Computed values

Calculations on silicon lanthanum yttrium oxynitride glass (La/(Si+La+Y) = 0.46, Y/(Si+La+Y) = 0.05, N/(N+O) = 0.27) with r2SCAN (remark: a learned potential made the glass) yield an energy of formation per atom of -2.816 eV per atom.
Calculations on TiPb2O4 (space group P4_2/mbc, No. 135) with HSE06 yield a calculated minimum direct energy gap of 2.80 eV and a calculated band gap with SOC of 2.57 eV.
With HSE06, we obtain for NbS2 (space group R-3m) a calculated energy band gap of 0.00 eV. When NbS2 (2H, P63/mmc) is measured, the band gap is 0 eV (a metal, no gap).
With PBEsol, we obtain for ZnSnHfN (space group Cmcm, No. 63) (remark: doubtful: it includes the strain energy of another functional's geometry) a formation energy from the elements of -0.42 eV per atom.